compound	symmetry	system	functional	remark	result
rhombohedral CaGa2TiO6	R3	-	DFT (PBEsol)	-	elastic stiffness constant C33 251.7 GPa; elastic stiffness constant C44 58.45 GPa; Hill-averaged Poisson ratio 0.333; polycrystalline longitudinal sound velocity 7.216 km s⁻¹; transverse sound velocity vt of the polycrystalline aggregate 3.613 km s⁻¹; elastic Debye temperature θD 548.2 K
monoclinic Tl3Mn2VTe6	C2/m	-	r2SCAN+rVV10	-	ρλ along the worst axis 46.9 ×10⁻¹⁶ Ω m²; degree of transport spin polarisation 27 %
trigonal Mg2Ni2Ta2O9	P-3c1	temperature: 600 K	r2SCAN+U	-	κph ∥ a 3.9 W m-1 K-1; κL along b 3.9 W m-1 K-1; κ_lat (c axis) 4.0 W m-1 K-1
simple cubic Bi	-	(110) surface plane, Bi-terminated, with Bi beneath	r2SCAN+rVV10	-	outward relaxation of surface Bi atoms relative to the slab center 0.05 Å
trigonal Cs2NiIrO6	P-3m1	-	r2SCAN+U	-	principal component of the electric field gradient at the cesium site 5.94 ×10²¹ V/m²; (Vxx − Vyy)/Vzz at the Cs site 0.02; magnitude of e²qQ/h at the Cs site 0.492 MHz; highest pure quadrupole resonance frequency of cesium 0.105 MHz; principal component of the electric field gradient at the nickel site 3.04 ×10²¹ V/m²; (Vxx − Vyy)/Vzz at the Ni site 0.01
hexagonal ZrNbRuC	P-6m2	(11-20) surface plane, slab thickness = 7.8 Å	r2SCAN+SOC	doubtful: it includes the strain energy of another functional's geometry	surface energy per unit area 2.19 J m⁻²
Fm-3m Cu(111) on Pnma LaAsTe(101)	-	-	r2SCAN+rVV10	this method failed a lab check: work of separation	interfacial work of separation 1.15 J m⁻²
monoclinic C15H12Br2N2O3	Cc	F substitutional on O, crystallographic site 4a located at 0.22, 0.09, 0.71	r2SCAN+rVV10 with HSE06 band edges	-	zero-phonon transition energy for hole capture by the q = 0 defect 1.63 eV; lattice relaxation energy for hole capture by the 0 charge state 0.30 eV; average phonon energy for hole capture in charge state 0 144 meV; Eem (radiative h⁺ capture, initial charge 0) 1.32 eV; PL band width W(300 K) for hole capture by the 0 state 0.50 eV
rhombohedral Ca4As2BrI	R-3m	[11-20]–[1-100] shear strain: +4.5%	r2SCAN0	-	calculated bandgap 2.98 eV
hexagonal AuCuFe2O4	P-6m2	+2.4% equibiaxial strain in (0001), other strain components zero	DFT-LDA	-	near-Fermi-level density of states (DOS, window half-width ≈ 0.2 eV) 1.152 states/eV per atom; electron spin polarization in an energy window around EF -26.76 %; max. atomic spin moment ms 3.484 Bohr magnetons
rhombohedral KSr2InBr6	R3	-	r2SCAN+rVV10	-	volume per atom 37.7 Å³/atom
hexagonal Zr2BAs	P63/mmc	(10-10) surface plane	DFT (r2SCAN)	-	surface energy per unit area 1.61 J m⁻²
rhombohedral Nb2V2C3	R3m	-	PET-OMAD-S (machine-learned potential)	-	minimum optical phonon frequency ω_min at the Γ point (imaginary modes negative) 72.33 cm-1
monoclinic KMgCuS2	P2/c	[001]–[010] shear strain: +3%	MS-B86bl	-	calculated lowest direct bandgap 2.723 eV
orthorhombic Ba2Zn5Ge	Cmcm	-	DFT (r2SCAN)	-	ρλ along the worst axis 40.9 ×10⁻¹⁶ Ω m²
tetragonal Mg2CoNi2Zn5	P4/mbm	-	DFT (r2SCAN)	-	cobalt 3d occupation number per atom 7.9; occupied Co 3d band centre relative to EF -2.50 eV; nickel 3d occupation number per atom 9.1; occupied Ni 3d band centre relative to EF -1.91 eV; zinc 3d occupation number per atom 10; occupied Zn 3d band centre relative to EF -7.63 eV